Calculated properties

Compound & Space group & Functional & Result \\
\hline
monoclinic Zn$_{11}$AuBa & C2/m & r2SCAN meta-GGA & conventional cell volume (26 atoms) 442.3 Å³ \\
Sn3O2F2 & Pnma & r²SCAN+rVV10 & unit cell volume (28 atoms) 558.3 Å³ \\
CoPd & R-3m & EAM (force field) & conventional cell volume (hexagonal axes, 6 atoms) 79.26 Å³ \\
hexagonal CdS (cadmium sulfide) & P6$_3$mc & DFT (PBEsol) & cell volume 298.1 Å³; number of formula units Z 6 \\
triclinic CrInBr$_7$ & P$\bar{1}$ & r²SCAN+U+rVV10 & volume of the conventional unit cell 2137 Å³; number of atoms in the cell 72; volume per atom 29.68 Å³ \\
orthorhombic LuLaTe$_3$ & Pnma & r²SCAN+rVV10 & cell volume V 642.8 Å³; number of atoms in the cell 20; volume per atom 32.14 Å³ \\
tetragonal Zr$_2$PbSrO$_6$ & P4/mmm & r2SCAN meta-GGA & unit cell volume 143.5 Å³; number of formula units Z 1; volume per atom 14.35 Å³ \\
MnFe3Co2Pt4 & Pmm2 & PET-OMat-S (machine-learned potential) & volume of the conventional unit cell (10 atoms) 127.7 Å³ \\